First-principles data

orthorhombic Cu₂S₂SeSn (Imm2, orthorhombic) was studied in GGA-PBEsol, where its volume of the unit cell equals 246.1 Å³, its number of atoms in the cell equals 12 and its volume per atom equals 20.51 Å³.
rhombohedral In₂S₅Sr₄ (R-3m, rhombohedral) was studied in r²SCAN, where its conventional cell volume (hexagonal axes, 33 atoms) equals 904.2 Å³ and its volume per atom equals 27.40 Å³.